crystal	symmetry	functional	remark	result	measured
AcNbVO6	C2, #5	r2SCAN+U	-	E_hull 41 meV per atom; density 6.17 g/cm^3; ΔH_f (incl. SOC) -3.150 eV atom⁻¹	-
RhF4	P21/c	r2SCAN+rVV10	-	E_hull 40 meV per atom; cohesive energy 3.50 eV atom⁻¹; density 4.95 g/cm^3	-
Sr3MnTiO7	I4mm, #107	r2SCAN+U	-	E_hull 11 meV per atom; density 5.28 g/cm^3	-
RbCuCl4	C2/c, #15	r2SCAN+rVV10	-	E_hull 28 meV per atom; cohesive energy 2.92 eV atom⁻¹; density 3.15 g/cm^3	-
Cs2RuTe3O12	R-3m, #166	r2SCAN	-	E_hull 0.0 meV per atom; cohesive energy 4.03 eV atom⁻¹; density 5.91 g/cm^3; ΔH_f (incl. SOC) -1.322 eV atom⁻¹	-
C13H17BrO3	P2_1, #4	r2SCAN+rVV10	-	E_hull 189 meV per atom; cohesive energy 4.63 eV atom⁻¹; density 1.59 g/cm^3	-
CsNb2PS10	Pc	r2SCAN+rVV10	-	E_hull 0.0 meV per atom; cohesive energy 4.36 eV atom⁻¹; density 3.27 g/cm^3	-
UWO5	P222_1, #17	r2SCAN+U	-	E_hull 22 meV per atom; density 8.49 g/cm^3	-
Tl5Zr2F13	C2/m, #12	r2SCAN	-	E_hull 13 meV per atom; cohesive energy 4.68 eV atom⁻¹; density 6.45 g/cm^3; ΔH_f (incl. SOC) -2.970 eV atom⁻¹	-
3R-MoSe2	-	r2SCAN+rVV10	-	E_hull 0.0 meV per atom; cohesive energy 4.56 eV atom⁻¹; density 6.81 g/cm^3	MoSe2 (P63/mmc): cohesive energy = 4.55 eV per atom (heats of formation); MoSe2 (hexagonal, P63/mmc): density = 6.9 g/cm³ (298 K)
CaBi2(O2)(PO4)2	Fdd2, #43	r2SCAN	-	E_hull 125 meV per atom; cohesive energy 4.85 eV atom⁻¹; density 5.25 g/cm^3; ΔH_f (incl. SOC) -1.990 eV atom⁻¹	-
Tl3PrTm2Se6	C2/m	r2SCAN+rVV10	4f levels left out	E_hull 6 meV per atom; density 7.54 g/cm^3; ΔH_f (incl. SOC) -1.550 eV atom⁻¹	-